Computed values

Compound	Space group	Functional	Result
SnPb$_5$S$_6$	C2/m, monoclinic	r2SCAN	unit cell volume (24 atoms) 632.0 Å³
UEuS$_2$	P4/nmm, tetragonal	r2SCAN	cell volume 189.4 Å³; number of formula units Z 2
VMnTlCl$_6$	P312, trigonal	SevenNet-0 (machine-learned potential)	volume of the unit cell (9 atoms) 254.0 Å³
YCoGa5	P4/mmm	MACE-MPA-0 (machine-learned potential)	unit cell volume 122.4 Å³; number of atoms in the cell 7
GaCu$_2$Sc$_3$	P-3m1, trigonal	r²SCAN+rVV10	unit cell volume 208.8 Å³; number of formula units Z 2
Mg$_2$Ca	P6$_3$/mmc, hexagonal	r2SCAN	cell volume 339.2 Å³; number of formula units Z 4
Ru$_8$Si$_3$Ge	Pm, monoclinic	PET-OMat-S (machine-learned potential)	conventional cell volume 161.3 Å³; number of formula units Z 1; volume per atom 13.44 Å³
Au2ZnSnS4	I-42m	PBEsol+U	cell volume 351.4 Å³; number of formula units Z 2